Computed values

| formula | symmetry | functional | result |
|---|---|---|---|
| InCo2La2 | #55 | r²SCAN | magnetic moment per formula unit 0.00 μB |
| Al3Pt4TiY2 | #115 | r²SCAN | total spin moment 0.00 μB per formula unit |